Calculated properties

formula & symmetry & system & expt. & functional & remark & magnetic moment [μB/atom] \\
\hline
Ac$_2$TiVO$_6$ & P2$_1$/c & - & - & r2SCAN+U & - & 0.00 \\
GdFeSi & P4/nmm & - & saturation moment per atom 2.37 μB (PbFCl type) & DFT-r2SCAN & - & 1.80 \\
La3CoIn & P63/mmc & - & - & DFT-r2SCAN & - & 0.00 \\
Ca16N8ClF7 & P-1 & - & - & DFT-HSE06 & - & 0.00 \\
Fe$_3$AlSn$_2$ & P6/mmm & - & - & DFT-r2SCAN & - & 0.00 \\
AuO2 & P42/mnm & - & - & DFT-r2SCAN & - & 0.00 \\
AgZnF$_4$ & P2$_1$/c & - & - & DFT-r2SCAN & - & 0.00 \\
Ba$_3$LaB$_{24}$ & Im$\bar{3}$m & - & - & DFT-r2SCAN & - & 0.00 \\
Fe$_{13}$Ni & Amm2 & (100) plane strained biaxially by +1.5% & - & DFT-PBEsol & doubtful & 0.11 \\
Ag$_7$TlSe & I4/mmm & - & - & r2SCAN+rVV10 & - & 0.00 \\
Li$_{15}$Mn$_4$O(PO$_4$)$_3$P$_4$ & P2 & - & - & DFT-HSE06 & - & 0.00 \\
Ba$_7$Sc(BO$_3$)$_6$ & R$\bar{3}$ & - & - & DFT-r2SCAN & - & 0.03 \\
UNb$_2$O$_7$ & Cmcm & - & - & r2SCAN+U & - & 0.20 \\
Mn5Pd10In4Sb & R-3m & - & - & DFT-r2SCAN & - & 1.11 \\
Nb$_4$InBi & P4mm & - & - & r2SCAN+rVV10 & - & 0.00 \\
CaFe$_5$O$_9$ & P2$_1$/c & - & - & r2SCAN+U & - & 0.00 \\